Computed values

| Formula | Symmetry | Theory | ab-plane electron-phonon resistivity at 300 K [μΩ-cm] | ρph(300 K) along c [μΩ-cm] | Electron-phonon coupling constant λ | Mean free path le of conduction electrons at 300 K [nm] |
|---|---|---|---|---|---|---|
| Mg3Pd3In | R-3m | DFT-r2SCAN | 13.75 | 11.63 | 0.381 | 11.93 |
| YRu2P2 | I4/mmm | DFT-PBEsol | 25.59 | 10.97 | 0.323 | 9.680 |
| ZrNb2Mo | P4/mmm | DFT-r2SCAN | 24.99 | 32.90 | 0.972 | 2.964 |